Computed values

With r²SCAN, we obtain for Ba2YHO3 (space group P4/nmm) a distance to the convex hull of 0.0 meV atom⁻¹, a cohesive energy of the solid of 5.45 eV/atom and a D$_{calc}$ of 5.17 g/cm³.
With r2SCAN+rVV10, we obtain for trigonal HoNdGeCl$_2$ (space group P3m1, No. 156) (remark: 4f levels left out) a distance to the convex hull of 16 meV atom⁻¹ and a D$_{calc}$ of 5.57 g/cm³.